Computed values

Calculations on F-43m AlP(110) on F-43m ScNiSb(110) with r2SCAN+rVV10 yield a work of separation of 1.53 J/m², a shortest distance across of 2.29 Å and an interface dipole of 0.69 eV.

With r2SCAN+rVV10, we obtain for the Nb(110)/trigonal Si3N4(10-10) interface (remark: this method failed a lab check: work of separation) a work of separation of 4.01 J/m².

Calculations on the Ba3P2O8(0001)/TiO2(101) [P4_2/mnm] interface with r2SCAN+rVV10 yield a work of separation of 0.402 J/m², a shortest distance across of 2.98 Å and an interface dipole of -0.493 eV.

With r2SCAN+rVV10, we obtain for the HfTe2(0001)/PbS(110) interface (remark: this method failed a lab check: work of separation) a work of separation of 0.32 J/m².

With r2SCAN+rVV10, we obtain for the AlB2(0001)/BaTi2O5(001) interface (remark: this method failed a lab check: work of separation) a work of separation of 0.39 J/m².

With r2SCAN+rVV10, we obtain for the Bi2In4S9(100)/cubic LaAlO3(110) interface a work of separation of 0.47 J/m², a shortest distance across of 2.38 Å and an interface dipole of 1.40 eV.

Calculations on P63/mcm Y5Ge3(10-10) on Pnma IrSi(101) with r2SCAN+rVV10 yield a work of separation of 3.53 J/m², a shortest distance across of 2.83 Å and a contact potential of -2.16 eV.

With r2SCAN+rVV10, we obtain for the ScPt3(110)/Co2FeAl(110) interface a work of separation of 4.66 J/m², a shortest distance across of 2.48 Å and a contact potential of -0.03 eV.

With r2SCAN+rVV10, we obtain for Fm-3m Li2S(110) on Cmcm Sr2Ta2O7(010) a work of separation of 1.06 J/m², a shortest distance across of 2.06 Å and an interface dipole of 1.41 eV.

With r2SCAN+rVV10, we obtain for the TiO2(112) [I4_1/amd]/Y3TaO7(010) interface, lattice match 2 a work of separation of 1.45 J/m², a shortest distance across of 1.80 Å and an interface dipole of 0.683 eV.

With r2SCAN+rVV10, we obtain for R-3c Zr3O(10-11) on Pnma Nb2C(011) a work of separation of 3.38 J/m², a shortest distance across of 2.17 Å and a contact potential of -0.73 eV.

With r2SCAN+rVV10, we obtain for the TiAl3(112)/CuBS2(101) interface (remark: this method failed a lab check: work of separation) a work of separation of 1.84 J/m².